When La₂Pd₄ZnSi₃ (P4̄m2) is calculated with r2SCAN, the 5d-projected local density of states at the Fermi level per eV per lanthanum atom is 0.74, the 4f-projected local density of states at the Fermi level per eV per lanthanum atom is 0.079, the 4d-projected local density of states at the Fermi level per eV per palladium atom is 0.24, the 3d-projected local density of states at the Fermi level per eV per zinc atom is 0.010 and the 3p-projected local density of states at the Fermi level per eV per silicon atom is 0.50.
When Hf₂VCr₃ (R3̄m) is calculated with r2SCAN, the log-log slope of magnetic moment versus volume is 9.45.
We ran r2SCAN on Sr2PtAu3Ga4 (P-4m2) and found that its 4d-projected local density of states at the Fermi level per eV per strontium atom is 0.49, its 5d-projected local density of states at the Fermi level per eV per platinum atom is 0.32, its 5d-projected local density of states at the Fermi level per eV per gold atom is 0.10, its 4s-projected local density of states at the Fermi level per eV per gallium atom is 0.063 and its 4p-projected local density of states at the Fermi level per eV per gallium atom is 0.53.
When YCu3Ru4O12 (Im-3) is calculated with r2SCAN, the bulk modulus B is 241 GPa.
We ran r2SCAN on La5Ir2In2 (Cmce) and found that its electric field gradient (EFG) V_zz at indium nuclei is 14.7 ×10²¹ V/m², its quadrupole asymmetry parameter for indium is 0.47, its magnitude of C_Q(In) is 275 MHz and its highest nuclear quadrupole resonance frequency of indium is 45.0 MHz.
We ran HSE06 on MgVF₆ (C2/m) (C2/m-ordered, unlike-pair fraction 56%) and found that its calculated band-gap energy is 3.01 eV.
We ran EAM (force field) on Zr₅Co (P4/mmm) (remark: without LO-TO splitting) and found that its ω_max(Γ) is 211 1/cm.
We ran CAM-B3LYP on AgTl₄AlSe₈ (P4̄2m) (lattice parameters set to AgIn₄AlSe₈ values) and found that its calculated minimum direct energy gap is 3.135 eV.